{"formula": "Fm-3m Au(111) on P63mc MgTe(10-10)", "xc": "r2SCAN+rVV10 with HSE06 band edges", "remark": "this method failed a lab check: a barrier's change between two metals on one substrate", "n-type barrier height [eV]": 1.72, "p-type barrier height [eV]": 1.39}
{"formula": "Im3̄m Nb (110)/C2/m In₂Si₂O₇ (110) contact", "xc": "r2SCAN+rVV10 with HSE06 band edges", "remark": "this method failed a lab check: a barrier's change between two metals on one substrate", "n-type barrier height [eV]": 0.179, "p-type barrier height [eV]": 4.60}